Simulation summary

Q: What does r2SCAN give for Na2MoTe4O12 (space group C2/c)?
A: The ΔE_hull is 0.0 meV/atom, the E_coh per atom is 4.18 eV atom⁻¹, the density is 5.08 g/cm3 and the ΔHf (incl. SOC) is -1.486 eV atom⁻¹.
In the lab, it shows a density of 5.086 g/cm³ (calculated from X-ray cell, X-ray diffraction).

Q: What does r²SCAN+rVV10 give for AgBiCeS₄ (space group Imma, No. 74)?
A: The ΔE_hull is 53 meV/atom, the E_coh per atom is 4.22 eV atom⁻¹, the density is 5.35 g/cm3 and the ΔHf (incl. SOC) is -0.975 eV atom⁻¹.

Task: estimate the r²SCAN+rVV10 result for Cs₂Se (space group Fdd2, No. 43).
Answer: ΔE_hull 78 meV/atom, E_coh per atom 2.66 eV atom⁻¹ and density 4.14 g/cm3
In the lab, Cs2Se (phase not stated) shows a cohesive energy of 2.85 eV per atom (heats of formation) and a density of 4.39 g/cm³ (pycnometric).

Task: estimate the r2SCAN result for LiO₃RaY (space group Cmcm, No. 63).
Answer: ΔE_hull 0.0 meV/atom, E_coh per atom 5.61 eV atom⁻¹, density 6.72 g/cm3 and ΔHf (incl. SOC) -2.994 eV atom⁻¹

Q: What does r²SCAN+U give for Cl₉Cr₂K₃Li (space group P3̄m1, No. 164)?
A: The ΔE_hull is 33 meV/atom and the density is 2.55 g/cm3.

Task: estimate the r2SCAN result for As₂CdCeO₈ (space group I4̄m2, No. 119).
Answer: ΔE_hull 4 meV/atom, E_coh per atom 4.77 eV atom⁻¹ and density 5.49 g/cm3

Q: What does r2SCAN give for LaMo₄Na₅O₁₆ (space group I4₁/a, No. 88)?
A: The ΔE_hull is 6 meV/atom, the E_coh per atom is 5.39 eV atom⁻¹ and the density is 3.85 g/cm3.

Q: What does r²SCAN+U give for CCoNaO₇S (space group P1, No. 1)?
A: The ΔE_hull is 82 meV/atom and the density is 2.69 g/cm3.

Task: estimate the r²SCAN+rVV10 result for Cl₆NaSr₂Tl (space group R3, No. 146).
Answer: ΔE_hull 78 meV/atom, E_coh per atom 3.89 eV atom⁻¹, density 3.31 g/cm3 and ΔHf (incl. SOC) -2.343 eV atom⁻¹

Q: What does r2SCAN give for F₈HgNa₅ (space group I4̄, No. 82)?
A: The ΔE_hull is 46 meV/atom, the E_coh per atom is 3.38 eV atom⁻¹, the density is 4.63 g/cm3 and the ΔHf (incl. SOC) is -2.461 eV atom⁻¹.

Task: estimate the r2SCAN result for Ga₂O₇Sr₄ (space group P2₁/c, No. 14).
Answer: ΔE_hull 0.0 meV/atom, E_coh per atom 5.23 eV atom⁻¹ and density 4.99 g/cm3

Task: estimate the r²SCAN+rVV10 result for AlBi₂Cs₃ (space group Ibam, No. 72).
Answer: ΔE_hull 16 meV/atom, E_coh per atom 2.35 eV atom⁻¹, density 5.07 g/cm3 and ΔHf (incl. SOC) -0.479 eV atom⁻¹

Task: estimate the r²SCAN+rVV10 result for Na2AgNdI6 (space group R3) (remark: 4f levels left out).
Answer: ΔE_hull 46 meV/atom, density 4.59 g/cm3 and ΔHf (incl. SOC) -1.243 eV atom⁻¹

Task: estimate the r²SCAN+U result for Cl₆LaPuRb (space group P3̄1c, No. 163).
Answer: ΔE_hull 49 meV/atom and density 3.43 g/cm3

Q: What does r²SCAN+U give for Ge₂MgNiO₆ (space group C2/c, No. 15)?
A: The ΔE_hull is 13 meV/atom and the density is 4.98 g/cm3.

Q: What does r2SCAN give for O₇PSr₂V (space group Cm, No. 8)?
A: The ΔE_hull is 37 meV/atom, the E_coh per atom is 5.86 eV atom⁻¹ and the density is 3.58 g/cm3.